Calculated properties

compound, symmetry, case, functional, remark, result
LiCaUF8, I-4, -, r2SCAN+U, -, volume 13.6 Å³/atom
Ru2Si2Y, "I4/mmm, #139", -, r2SCAN, -, absorption of a small sphere in water (400 to 700 nm) 18 μm²/μm³; absorption of a small sphere in water (700 to 1350 nm) 8.4 μm²/μm³
CuO9P3, "Cc, #9", -, r2SCAN and HSE06, -, electronic permittivity 3.74; ionic permittivity 3.77; refractive index 1.93; birefringence 0.164; reflectance below the gap 0.101; electronic polarisability 17.4 Å³ per formula unit
AsBe2P3Si2, "C2, #5", "substitutional Al on the Si site (Al_Si), at the allowed chemical potentials that minimize its formation energy", r2SCAN with HSE06 band edges, -, formation energy with Fermi level in mid gap 0.40 eV
Cl4KTl3, "Cmmm, #65", -, r2SCAN+rVV10, -, theoretical least direct gap with spin-orbit coupling 2.43 eV
GaIr3Y3, "Cmcm, #63", -, r2SCAN, -, mean Bader charge (Y) 1.68 e; mean Bader charge (Ir) -1.75 e; mean Bader charge (Ga) 0.20 e
IrPt6Rh5, "Immm, #71", -, r2SCAN, -, mean Bader charge (Rh) 0.19 e; mean Bader charge (Ir) 0.08 e; mean Bader charge (Pt) -0.17 e
AsBr5ClMgRb, "P1, #1", -, BEEF-vdW, -, volume 35.5 Å³/atom
AgLuMgTe3, "P3m1, #156", -, HSE06, -, theoretical band gap 1.76 eV
Al2CCuTa3, "Fd-3m, #227", -, r2SCAN, -, nearest neighbours (Ta–C) 2.17 Å; nearest neighbours (Cu–Al) 2.52 Å
CaNdInBr6, P-31c, -, r2SCAN+rVV10, 4f levels left out, energy above hull 54 meV/atom; density 3.95 g/cm³
CaCdCs2P2, "P-4m2, #115", -, r2SCAN+rVV10, -, energy above hull 0.0 meV/atom; cohesive energy 2.82 eV/atom; density 4.29 g/cm³
ZrNi4Ag, F-43m, -, r2SCAN, -, wavelength (dip in reflectance) 420 nm; reflectance (dip in reflectance) 48 %
CaIr2Zr2, "I4/mmm, #139", -, r2SCAN, -, states at the Fermi level per eV per atom of its element (Ca 3d) 0.39; states at the Fermi level per eV per atom of its element (Zr 4d) 0.97; states at the Fermi level per eV per atom of its element (Ir 5d) 0.21
beryllium telluride, "F-43m, #216", -, r2SCAN, -, volume 22.7 Å³/atom
C9H7ClF3NO4S, "P-1, #2", -, HSE06, -, theoretical band gap 3.88 eV